Calculated properties

ScHfAl6 (space group P4/mmm) was studied in r2SCAN, where its Sc 3d projected DOS at the Fermi level (states/eV per Sc atom) equals 0.42, its Hf 5d projected DOS at the Fermi level (states/eV per Hf atom) equals 0.47 and its Al 3p projected DOS at the Fermi level (states/eV per Al atom) equals 0.14.

Within r2SCAN, MnSc₂C₃ (space group Pbam, orthorhombic) is found to have a Sc 3d projected DOS at the Fermi level (states/eV per Sc atom) of 0.31, a Mn 3d projected DOS at the Fermi level (states/eV per Mn atom) of 0.47 and a C 2p projected DOS at the Fermi level (states/eV per C atom) of 0.17.

Within r²SCAN+U, Cu3ZnCr4O12 (space group Im-3) is found to have a Cu 3d projected DOS at the Fermi level (states/eV per Cu atom) of 0.083, a Zn 3d projected DOS at the Fermi level (states/eV per Zn atom) of 0.004, a Cr 3d projected DOS at the Fermi level (states/eV per Cr atom) of 1.18 and an O 2p projected DOS at the Fermi level (states/eV per O atom) of 0.37.

Within r2SCAN, TiV5C4 (space group C2/m) is found to have a Ti 3d projected DOS at the Fermi level (states/eV per Ti atom) of 0.28, a V 3d projected DOS at the Fermi level (states/eV per V atom) of 0.89 and a C 2p projected DOS at the Fermi level (states/eV per C atom) of 0.069.

Co₂ZrHf₂ (space group P4/mbm, tetragonal) was studied in r2SCAN, where its Hf 5d projected DOS at the Fermi level (states/eV per Hf atom) equals 0.88, its Zr 4d projected DOS at the Fermi level (states/eV per Zr atom) equals 1.32 and its Co 3d projected DOS at the Fermi level (states/eV per Co atom) equals 0.73.

GaMnZr (space group Imma, orthorhombic) was studied in r2SCAN, where its Zr 4d projected DOS at the Fermi level (states/eV per Zr atom) equals 0.75, its Mn 3d projected DOS at the Fermi level (states/eV per Mn atom) equals 0.81, its Ga 4s projected DOS at the Fermi level (states/eV per Ga atom) equals 0.032 and its Ga 4p projected DOS at the Fermi level (states/eV per Ga atom) equals 0.20.

Within r2SCAN, BaSrAuGeSi2 (space group Fmmm) is found to have a Ba 5d projected DOS at the Fermi level (states/eV per Ba atom) of 0.15, a Sr 4d projected DOS at the Fermi level (states/eV per Sr atom) of 0.16, an Au 5d projected DOS at the Fermi level (states/eV per Au atom) of 0.024, a Ge 4s projected DOS at the Fermi level (states/eV per Ge atom) of 0.002, a Ge 4p projected DOS at the Fermi level (states/eV per Ge atom) of 0.10 and a Si 3p projected DOS at the Fermi level (states/eV per Si atom) of 0.13.

Hf2Zr3P2Te4 (space group R-3m) was studied in r²SCAN+rVV10, where its Hf 5d projected DOS at the Fermi level (states/eV per Hf atom) equals 0.28, its Zr 4d projected DOS at the Fermi level (states/eV per Zr atom) equals 0.53, its P 3p projected DOS at the Fermi level (states/eV per P atom) equals 0.044, its Te 5s projected DOS at the Fermi level (states/eV per Te atom) equals 0.006 and its Te 5p projected DOS at the Fermi level (states/eV per Te atom) equals 0.096.

Within r²SCAN+rVV10, YCa₅Te₆ (space group C2/m, monoclinic) is found to have a Ca 3d projected DOS at the Fermi level (states/eV per Ca atom) of 0.29, an Y 4d projected DOS at the Fermi level (states/eV per Y atom) of 1.00, a Te 5s projected DOS at the Fermi level (states/eV per Te atom) of 0.001 and a Te 5p projected DOS at the Fermi level (states/eV per Te atom) of 0.027.

Within r2SCAN, GaIrLa (space group P6₃/mmc, hexagonal) is found to have a La 5d projected DOS at the Fermi level (states/eV per La atom) of 0.67, a La 4f projected DOS at the Fermi level (states/eV per La atom) of 0.081, an Ir 5d projected DOS at the Fermi level (states/eV per Ir atom) of 0.44, a Ga 4s projected DOS at the Fermi level (states/eV per Ga atom) of 0.054 and a Ga 4p projected DOS at the Fermi level (states/eV per Ga atom) of 0.54.

Within r2SCAN, Rh₆NbTi₅ (space group Immm, orthorhombic) is found to have a Ti 3d projected DOS at the Fermi level (states/eV per Ti atom) of 0.60, a Nb 4d projected DOS at the Fermi level (states/eV per Nb atom) of 0.69 and a Rh 4d projected DOS at the Fermi level (states/eV per Rh atom) of 0.23.

Y₆Sb₂PTe₃ (space group C2/m, monoclinic) was studied in r²SCAN+rVV10, where its Y 4d projected DOS at the Fermi level (states/eV per Y atom) equals 0.55, its Sb 5s projected DOS at the Fermi level (states/eV per Sb atom) equals 0.004, its Sb 5p projected DOS at the Fermi level (states/eV per Sb atom) equals 0.071, its P 3p projected DOS at the Fermi level (states/eV per P atom) equals 0.033, its Te 5s projected DOS at the Fermi level (states/eV per Te atom) equals 0.002 and its Te 5p projected DOS at the Fermi level (states/eV per Te atom) equals 0.066.

Ga₂Cu₂ZrHf (space group P6̄m2, hexagonal) was studied in r2SCAN, where its Hf 5d projected DOS at the Fermi level (states/eV per Hf atom) equals 0.49, its Zr 4d projected DOS at the Fermi level (states/eV per Zr atom) equals 0.40, its Cu 3d projected DOS at the Fermi level (states/eV per Cu atom) equals 0.076, its Ga 4s projected DOS at the Fermi level (states/eV per Ga atom) equals 0.004 and its Ga 4p projected DOS at the Fermi level (states/eV per Ga atom) equals 0.10.

V₇Ge (space group Pm3̄, cubic) was studied in r2SCAN, where its V 3d projected DOS at the Fermi level (states/eV per V atom) equals 0.89, its Ge 4s projected DOS at the Fermi level (states/eV per Ge atom) equals 0.009 and its Ge 4p projected DOS at the Fermi level (states/eV per Ge atom) equals 0.052.

Within r²SCAN+rVV10, YLaTe₂ (space group R3m, rhombohedral) is found to have a La 5d projected DOS at the Fermi level (states/eV per La atom) of 0.60, a La 4f projected DOS at the Fermi level (states/eV per La atom) of 0.11, an Y 4d projected DOS at the Fermi level (states/eV per Y atom) of 0.54, a Te 5s projected DOS at the Fermi level (states/eV per Te atom) of 0.004 and a Te 5p projected DOS at the Fermi level (states/eV per Te atom) of 0.036.

Ga₄Mg₈Sr (space group I4/mmm, tetragonal) was studied in r2SCAN, where its Sr 4d projected DOS at the Fermi level (states/eV per Sr atom) equals 0.53, its Ga 4s projected DOS at the Fermi level (states/eV per Ga atom) equals 0.092 and its Ga 4p projected DOS at the Fermi level (states/eV per Ga atom) equals 0.39.

Zn₇AgCa₂ (space group P4̄m2, tetragonal) was studied in r2SCAN, where its Ca 3d projected DOS at the Fermi level (states/eV per Ca atom) equals 0.70, its Ag 4d projected DOS at the Fermi level (states/eV per Ag atom) equals 0.042 and its Zn 3d projected DOS at the Fermi level (states/eV per Zn atom) equals 0.007.

Within r2SCAN, AlInCu₂Rh₂Ti₂ (space group P4̄m2, tetragonal) is found to have a Ti 3d projected DOS at the Fermi level (states/eV per Ti atom) of 1.60, a Rh 4d projected DOS at the Fermi level (states/eV per Rh atom) of 0.46, a Cu 3d projected DOS at the Fermi level (states/eV per Cu atom) of 0.28, an In 5s projected DOS at the Fermi level (states/eV per In atom) of 0.025, an In 5p projected DOS at the Fermi level (states/eV per In atom) of 0.44 and an Al 3p projected DOS at the Fermi level (states/eV per Al atom) of 0.46.

Within r2SCAN, Sn₂AlPd₄Sr (space group R3̄m, rhombohedral) is found to have a Sr 4d projected DOS at the Fermi level (states/eV per Sr atom) of 0.43, a Pd 4d projected DOS at the Fermi level (states/eV per Pd atom) of 0.25, an Al 3p projected DOS at the Fermi level (states/eV per Al atom) of 0.27, a Sn 5s projected DOS at the Fermi level (states/eV per Sn atom) of 0.062 and a Sn 5p projected DOS at the Fermi level (states/eV per Sn atom) of 0.56.

Al₄Co₃ (space group R3̄m, rhombohedral) was studied in r2SCAN, where its Co 3d projected DOS at the Fermi level (states/eV per Co atom) equals 1.06 and its Al 3p projected DOS at the Fermi level (states/eV per Al atom) equals 0.25.

Within r2SCAN, GaHf₄Ge (space group I422, tetragonal) is found to have a Hf 5d projected DOS at the Fermi level (states/eV per Hf atom) of 0.68, a Ga 4s projected DOS at the Fermi level (states/eV per Ga atom) of 0.018, a Ga 4p projected DOS at the Fermi level (states/eV per Ga atom) of 0.23, a Ge 4s projected DOS at the Fermi level (states/eV per Ge atom) of 0.007 and a Ge 4p projected DOS at the Fermi level (states/eV per Ge atom) of 0.13.

Within r2SCAN, W4Al17 (space group C2/c) is found to have a W 5d projected DOS at the Fermi level (states/eV per W atom) of 0.63 and an Al 3p projected DOS at the Fermi level (states/eV per Al atom) of 0.10.

Zn₂CuY₂ (space group Immm, orthorhombic) was studied in r2SCAN, where its Y 4d projected DOS at the Fermi level (states/eV per Y atom) equals 1.31, its Cu 3d projected DOS at the Fermi level (states/eV per Cu atom) equals 0.11 and its Zn 3d projected DOS at the Fermi level (states/eV per Zn atom) equals 0.012.

Ir₂RhCoLa₆ (space group R3, rhombohedral) was studied in r2SCAN, where its La 5d projected DOS at the Fermi level (states/eV per La atom) equals 0.45, its La 4f projected DOS at the Fermi level (states/eV per La atom) equals 0.049, its Co 3d projected DOS at the Fermi level (states/eV per Co atom) equals 0.35, its Rh 4d projected DOS at the Fermi level (states/eV per Rh atom) equals 0.14 and its Ir 5d projected DOS at the Fermi level (states/eV per Ir atom) equals 0.11.

InSc₈ (space group I4/mmm, tetragonal) was studied in r2SCAN, where its Sc 3d projected DOS at the Fermi level (states/eV per Sc atom) equals 1.03, its In 5s projected DOS at the Fermi level (states/eV per In atom) equals 0.007 and its In 5p projected DOS at the Fermi level (states/eV per In atom) equals 0.20.

Hf4PdAl (space group I422) was studied in r2SCAN, where its Hf 5d projected DOS at the Fermi level (states/eV per Hf atom) equals 1.16, its Pd 4d projected DOS at the Fermi level (states/eV per Pd atom) equals 0.25 and its Al 3p projected DOS at the Fermi level (states/eV per Al atom) equals 0.33.

IrLaSbO (space group P4/nmm, tetragonal) was studied in r2SCAN, where its La 5d projected DOS at the Fermi level (states/eV per La atom) equals 0.17, its La 4f projected DOS at the Fermi level (states/eV per La atom) equals 0.088, its Ir 5d projected DOS at the Fermi level (states/eV per Ir atom) equals 0.38, its Sb 5s projected DOS at the Fermi level (states/eV per Sb atom) equals 0.007, its Sb 5p projected DOS at the Fermi level (states/eV per Sb atom) equals 0.36 and its O 2p projected DOS at the Fermi level (states/eV per O atom) equals 0.039.

Al₂Cu₉La (space group I4₁/amd, tetragonal) was studied in r2SCAN, where its La 5d projected DOS at the Fermi level (states/eV per La atom) equals 1.33, its La 4f projected DOS at the Fermi level (states/eV per La atom) equals 0.10, its Cu 3d projected DOS at the Fermi level (states/eV per Cu atom) equals 0.13 and its Al 3p projected DOS at the Fermi level (states/eV per Al atom) equals 0.74.

Co₅LaSr₄O₁₅ (space group C2, monoclinic) was studied in r²SCAN+U, where its Sr 4d projected DOS at the Fermi level (states/eV per Sr atom) equals 0.002, its La 5d projected DOS at the Fermi level (states/eV per La atom) equals 0.003, its La 4f projected DOS at the Fermi level (states/eV per La atom) equals 0.004, its Co 3d projected DOS at the Fermi level (states/eV per Co atom) equals 0.18 and its O 2p projected DOS at the Fermi level (states/eV per O atom) equals 0.15.

Within r2SCAN, SnZr₆Sb₂ (space group P6̄2m, hexagonal) is found to have a Zr 4d projected DOS at the Fermi level (states/eV per Zr atom) of 0.36, a Sn 5s projected DOS at the Fermi level (states/eV per Sn atom) of 0.004, a Sn 5p projected DOS at the Fermi level (states/eV per Sn atom) of 0.036, a Sb 5s projected DOS at the Fermi level (states/eV per Sb atom) of 0.002 and a Sb 5p projected DOS at the Fermi level (states/eV per Sb atom) of 0.039.

LuRb₆S₄ (space group P6₃mc, hexagonal) was studied in r²SCAN+rVV10, where its Lu 5d projected DOS at the Fermi level (states/eV per Lu atom) equals 0.044, its Lu 4f projected DOS at the Fermi level (states/eV per Lu atom) equals 0.00 and its S 3p projected DOS at the Fermi level (states/eV per S atom) equals 0.013.

IrLa (space group Cmcm, orthorhombic) was studied in r2SCAN, where its La 5d projected DOS at the Fermi level (states/eV per La atom) equals 0.15, its La 4f projected DOS at the Fermi level (states/eV per La atom) equals 0.019 and its Ir 5d projected DOS at the Fermi level (states/eV per Ir atom) equals 0.13.